* SrP2O6 [P21/c, #14]: r²SCAN electron effective mass me* along the a direction 0.50 m₀, effective mass of electrons along the crystallographic b axis 0.51 m₀, effective electron mass along c* 0.55 m₀
* NaTl2US4 [P2/m, #10]: r2SCAN+rVV10 electron effective mass along a direction 8° from the reciprocal axis c* 5.4 m₀, effective mass of electrons along the crystallographic b axis 7.7 m₀, me* (8° from [100]) 18 m₀
* Ag3CoF6 [Immm, #71]: r2SCAN+U electron effective mass me* along the a direction 0.54 m₀, conduction-band effective mass along c 0.54 m₀, effective mass of electrons along the crystallographic b axis 0.56 m₀
* SmHP4O12 [P-1, #2]: r²SCAN me* at 18° from [011] 0.58 m₀, electron effective mass perpendicular to that direction 0.53 m₀
* BaSiO3 [C2/c]: r²SCAN conduction-band effective mass at 2° from the c axis 0.51 m₀, electron effective mass perpendicular to that direction 0.47 m₀
* Li2PaRuO6 [R-3, #148]: r²SCAN electron effective mass in the ab plane 2.0 m₀, conduction-band effective mass along c 2.3 m₀
* HfTiO4 [P-1, #2]: r²SCAN me* at 15° from the (010) plane normal 4.9 m₀, electron effective mass along a direction 44° from the reciprocal axis c* 6.4 m₀, me* (43° from [100]) 11 m₀
* ZnTe [P-3m1, #164]: r2SCAN+rVV10 electron effective mass in the ab plane 0.12 m₀, conduction-band effective mass along c 3.4 m₀ [lab value: ZnTe (cubic, F-43m): electron mass 0.122 m_e; ZnTe (phase not stated): electron mass 0.124 m_e (1.5 K, polaron mass)]
* Mg2PuIrO8 [Cmmm]: r²SCAN conduction-band effective mass along c 0.93 m₀, electron effective mass me* along the a direction 33 m₀
* TmBr2F [Immm, #71]: r2SCAN+rVV10 electron effective mass me* along the a direction 0.32 m₀, conduction-band effective mass along c 1.1 m₀, effective mass of electrons along the crystallographic b axis 2.8 m₀
* KPuO2(AsO4) [P-1, #2]: r²SCAN me* at 3° from [1−1−1] 6.2 m₀, me* at 29° from b 12 m₀
* TiS2I2 [C2/m, #12]: r2SCAN+rVV10 effective mass of electrons along the crystallographic b axis 2.0 m₀, me* at 8° from [101] 2.6 m₀, me* at 6° from [10−1] 8.8 m₀
* GaPO3Se [P1, #1]: r²SCAN me* at 8° from [111] 0.38 m₀, me* at 14° from [1−1−1] 0.48 m₀, me* at 26° from [01−1] 0.66 m₀
* Bi2TeSe2 [R3m, #160]: r2SCAN+rVV10 electron effective mass in the ab plane 0.15 m₀, conduction-band effective mass along c 0.45 m₀
* CsNa2Li4B7O14 [P-1, #2]: r²SCAN me* at 21° from b 0.65 m₀, me* (12° from [100]) 0.73 m₀, me* at 16° from [111] 0.79 m₀
* CsPdHCl6 [P-1, #2]: r2SCAN+rVV10 me* at 21° from [10−1] 4.2 m₀, me* at 11° from [111] 8.1 m₀, me* at 19° from [01−1] 19 m₀